When Ta15Ru [Pm-3m] is calculated with DFT-r2SCAN, the calculated band gap is 0.0 eV.
When CaRhGa4 [Cmcm] is calculated with DFT-r2SCAN, the mean Bader basin volume (Ca) is 13.4 Å³, the mean Bader basin volume (Rh) is 20.7 Å³ and the mean Bader basin volume (Ga) is 18.6 Å³.
We ran DFT-r2SCAN on CaMg14ZnO16 [Pmmm] and found that its mean Bader basin volume (Ca) is 9.6 Å³, its mean Bader basin volume (Mg) is 4.6 Å³, its mean Bader basin volume (Zn) is 8.4 Å³ and its mean Bader basin volume (O) is 14.2 Å³.
We ran r2SCAN+rVV10 with HSE06 band edges on a hexagonal Zn(0001) contact to hexagonal InN(0001)A (remark: this method failed a lab check: a barrier's change between two metals on one substrate) and found that its electron barrier is -0.66 eV and its hole barrier is 1.35 eV.
When Ti4InC2 [R-3m] is calculated with DFT-r2SCAN, the interband ε2 (3 eV) is 16 and the interband ε2 (5 eV) is 8.3.
When Y6FeSb2 [P-62m] is calculated with r2SCAN+rVV10, the log moment slope with log volume is 1.09 and the hydrostatic bulk modulus is 62.7 GPa.
We ran DFT-r2SCAN on CdGa4As4Se [R3m] (at 600 K) and found that its median speed (heat carriers along the worst direction) is 1.8 km/s and its median lifetime (heat carriers along the worst direction) is 18 ps.
When KCo(SO4)2 [C2/m] is calculated with r2SCAN+U, the mean Bader charge (K) is 0.91 e, the mean Bader charge (Co) is 1.87 e, the mean Bader charge (S) is 4.09 e and the mean Bader charge (O) is -1.37 e.
We ran DFT-HSE06 on Li4HF3 [Pm-3m] (-1.5% uniaxial strain along [111]) and found that its calculated band gap is 8.7 eV.
When Al3NP2 [P6_3mc] is calculated with DFT-r2SCAN (remark: without LO-TO splitting), the highest zone-center phonon frequency is 752 cm-1.
When Sb3Se2 [R-3m] (-3.6% biaxial strain in the (0001) plane, other dimensions held) is calculated with DFT (LDA), the lowest optical phonon at the zone centre (negative if imaginary) is 58.93 cm⁻¹.
We ran DFT-r2SCAN on Ba2Au4In3Sb [P-4m2] and found that its volume is 27 Å³/atom.